Calculated properties

Q: What does DFT-r2SCAN give for Mg₂C (space group Fm3̄m)?
A: The volume of the conventional unit cell (Z = 4) is 159.4 Å³.

Task: estimate the MS2 result for D023 Al₃Hf (space group I4/mmm).
Answer: volume of the conventional unit cell (16 atoms) 268.0 Å³

Task: estimate the r2SCAN+rVV10 result for ReWNb₂S₈ (space group Pmm2).
Answer: volume of the conventional unit cell (12 atoms) 222.7 Å³

Task: estimate the DFT-PBEsol result for Cu₃AuO₂ (space group P2).
Answer: volume of the conventional unit cell 163.5 Å³ and number of atoms in the cell 12